Computed values

Ti2MoC2Si (P63mc); r2SCAN meta-GGA; resistivity from phonons at 300 K (in the basal plane) 26.96 μΩ cm; resistivity from phonons at 300 K (along c) 42.52 μΩ cm; electron-phonon coupling constant λ 0.463; electrons' mean free path at 300 K 7.345 nm